{"formula": "Pb2Sc7N6", "sg": "P63/mmc, no. 194", "xc": "r2SCAN+rVV10", "cell volume [Å³]": 425.4, "number of formula units Z": 2}
{"formula": "löllingite-type RuAs2", "xc": "r2SCAN", "unit cell volume (6 atoms) [Å³]": 101.3}
{"formula": "B20 MnSi", "xc": "PBEsol", "unit cell volume [Å³]": 89.41, "number of atoms in the cell": 8}
{"formula": "AgSn", "sg": "R-3m", "xc": "PET-MAD-S 1.6 (machine-learned potential)", "unit-cell volume (hexagonal axes) [Å³]": 131.1, "number of formula units Z": 3, "volume per atom [Å³]": 21.85}
{"formula": "Ni5SiB", "sg": "P4/nbm, no. 125", "xc": "r2SCAN", "volume of the conventional unit cell (Z = 2) [Å³]": 138.0}
{"formula": "Cs2CdO2", "sg": "Pbcn, no. 60", "xc": "r2SCAN+rVV10", "cell volume V (20 atoms) [Å³]": 466.2}
{"formula": "YScCCl2", "sg": "R3m, no. 160", "xc": "r2SCAN+rVV10", "unit cell volume (hexagonal axes) [Å³]": 297.3, "number of atoms in the cell": 15}
{"formula": "Zr2MoN2", "sg": "P4/nmm, no. 129", "xc": "r2SCAN", "conventional cell volume [Å³]": 129.2, "number of atoms in the cell": 10}
{"formula": "HfTi3C2As2", "sg": "P3m1, no. 156", "xc": "r2SCAN", "unit cell volume [Å³]": 111.5, "number of formula units Z": 1}
{"formula": "Hf2SiN4", "sg": "Fddd", "xc": "r2SCAN", "volume of the unit cell (56 atoms) [Å³]": 654.1}
{"formula": "ZrNi3Si2", "sg": "P6/mmm", "xc": "HISS", "remark": "doubtful", "volume of the conventional unit cell [Å³]": 76.52, "number of formula units Z": 1}
{"formula": "RbAgAu2Se2", "sg": "C2/m, no. 12", "xc": "PBEsol", "unit cell volume (Z = 2) [Å³]": 342.9}